First-principles data

Crystal & Space group & Case & Functional & Remark & Result \\
\hline
CeMnNi$_{4}$ & #216 & - & DFT-r2SCAN & - & interband contribution to ε$_{2}$ at 0.5 eV 60; interband contribution to ε$_{2}$ at 0.75 eV 58; interband contribution to ε$_{2}$ at 1 eV 56; interband contribution to ε$_{2}$ at 1.25 eV 49; interband contribution to ε$_{2}$ at 1.5 eV 38; interband contribution to ε$_{2}$ at 2 eV 28 \\
Na2SeS & P63mc & - & DFT-PBEsol & - & ΔH$_{f}$ -0.8 eV/atom \\
YZnAsO & #129 & F at the O position, under the most favorable growth conditions for the defect & r2SCAN with HSE06 band edges & further charges may be stable & formation energy at the VBM for charge state +1 -0.33 eV; formation energy at the VBM for charge state -1 3.23 eV \\
Sc$_{6}$TeSe$_{3}$ & #11 & - & DFT-HSE06 & - & calculated band-gap energy 0.0 eV \\
Rb$_{2}$KUF$_{6}$ & #14 & - & r2SCAN+U & - & net magnetic moment μ 0.3 Bohr magnetons per atom \\
CaAlF$_{5}$ & #14 & - & DFT-r2SCAN & - & DOS effective mass m$_{d}$* of the conduction band 0.58 m_0; N$_{C}$ (300 K) 1.1e+19 cm^-3; energy difference between the first and second conduction bands 1.28 eV; valence-band hole effective mass 14 m_0; DOS effective mass m*$_{DOS}$ (holes) 14 m_0; valence-band effective DOS at 300 K 1.3e+21 cm^-3 \\
TaMo$_{2}$ & #194 & - & MACE-MPA-0 (machine-learned potential) & without LO-TO splitting & highest Γ-point phonon frequency 223 cm-1 \\
LiGa$_{2}$SbTe$_{2}$ & #119 & - & r2SCAN+rVV10, without spin-orbit coupling, averaged at 300 K, over all directions & - & average hole effective mass 0.49 m_0 \\
La3Ni2Ag4 & C2/m & - & DFT-r2SCAN & - & interband contribution to ε$_{2}$ at 0.5 eV 64; interband contribution to ε$_{2}$ at 0.75 eV 47; interband contribution to ε$_{2}$ at 1 eV 36; interband contribution to ε$_{2}$ at 1.25 eV 26; interband contribution to ε$_{2}$ at 1.5 eV 22; interband contribution to ε$_{2}$ at 2 eV 16 \\
Sm$_{2}$Te & #166 & - & DFT-HSE06 & - & ΔH$_{f}$ -1.0 eV/atom \\
Cs$_{2}$HgO$_{2}$ & #139 & temperature: 300 K & r2SCAN+rVV10 & - & κ$_{L}$,a 1.3 W/m-K; lattice thermal conductivity along the b axis 1.3 W/m-K; LTC along the c-axis 2.3 W/m-K \\
VCoAs & #216 & - & DFT-r2SCAN & - & μ$_{0M}$ 0.28 T; electron spin polarisation at ε$_{F}$ 100 % \\
C$_{18}$H$_{12}$B$_{2}$O$_{4}$ & #18 & - & r2SCAN+rVV10 & - & calculated direct gap E$_{g}$^dir 3.48 eV \\
C$_{16}$H$_{16}$BLiO$_{20}$ & #82 & - & r2SCAN+rVV10 & - & m$_{n}$* parallel to the (001) plane 41 m_0; effective electron mass in the c direction 48 m_0 \\
Sc$_{3}$Sb$_{2}$Se & #71 & - & DFT-r2SCAN & - & interband contribution to ε$_{2}$ at 3 eV 12; interband contribution to ε$_{2}$ at 5 eV 6.8 \\
Y$_{3}$Pt$_{2}$Ag & #65 & - & DFT-r2SCAN & - & density of states at the Fermi level 0.60 per eV per atom \\
Gd$_{3}$GaO & #221 & - & DFT-HSE06 & not the ground state & minimum optical phonon frequency ω$_{min}$ at the Γ point (imaginary modes negative) 68.80 cm-1 \\
SrCuAu4Zn2 & R-3m & - & DFT-r2SCAN & - & intraband plasma frequency 5.78 eV; root mean square (RMS) electron velocity on the Fermi surface 9.34 ×10⁵ m/s; electrical resistivity times electron MFP 14.3 ×10⁻¹⁶ Ω m²; smallest intraband plasma frequency 3.09 eV; Drude plasma energy (maximum over directions) 6.73 eV; ρλ product along the best axis 10.7 ×10⁻¹⁶ Ω m² \\
K$_{2}$OsO$_{2}$(OH)$_{4}$ & #139 & - & DFT-r2SCAN & - & H quadrupolar coupling constant C$_{Q}$ (absolute value) 0.315 MHz; frequency of the uppermost H NQR line 0.238 MHz \\
HfNiSi & #62 & - & DFT-r2SCAN & - & net magnetic moment μ 0.0 Bohr magnetons per atom \\
MnFe$_{2}$CuN & #123 & - & DFT-r2SCAN & - & intraband plasma frequency 3.19 eV; root mean square (RMS) electron velocity on the Fermi surface 3.48 ×10⁵ m/s; electrical resistivity times electron MFP 19.8 ×10⁻¹⁶ Ω m²; smallest intraband plasma frequency 2.99 eV; Drude plasma energy (maximum over directions) 3.55 eV; ρλ product along the best axis 16.5 ×10⁻¹⁶ Ω m² \\
NaLuCu$_{2}$P$_{2}$ & #164 & - & DFT-r2SCAN & - & density of states at the Fermi level 0.11 per eV per atom \\
Ca$_{2}$Ir$_{2}$Al & #71 & - & DFT-r2SCAN & - & Ca 3d partial density of states at the Fermi level per eV per Ca atom 0.15; Ir 5d partial density of states at the Fermi level per eV per Ir atom 0.36; Al 3p partial density of states at the Fermi level per eV per Al atom 0.24 \\
(100)-oriented Li$_{2}$Pt$_{2}$Sn surface & #2 & - & r2SCAN+rVV10 & - & surface energy 1.0 J/m² \\